{"formula": "Ta5VRhSb", "sg": "Pmm2", "xc": "rev-vdW-DF2", "density of states within about 0.2 eV of the Fermi level [states/eV per atom]": 1.313, "spin polarisation near the Fermi level [%]": 5.18, "largest spin moment on one atom [μB]": 0.352}
{"formula": "MgCuIn", "sg": "F-43m", "xc": "DFT (LDA)", "density of states within about 0.2 eV of the Fermi level [states/eV per atom]": 0.382, "mean Fermi velocity [10⁵ m/s]": 10.96, "shear modulus (Hill average) [GPa]": 29.34, "Young's modulus (Hill average) [GPa]": 77.55, "elastic constant C11 [GPa]": 116.1, "elastic constant C12 [GPa]": 50.57}
{"formula": "LaAuInGe2", "sg": "I-4m2", "case": "fixed LaAuAgGe2 cell", "xc": "HSE12", "density of states within about 0.2 eV of the Fermi level [states/eV per atom]": 0.353}
{"formula": "MgTaAu6", "sg": "P4/mmm", "xc": "DFT-HSE06", "density of states within about 0.2 eV of the Fermi level [states/eV per atom]": 0.415, "shear modulus (Hill average) [GPa]": 30.23, "Young's modulus (Hill average) [GPa]": 84.60, "elastic constant C11 [GPa]": 161.8, "elastic constant C12 [GPa]": 135.8, "elastic constant C13 [GPa]": 125.5}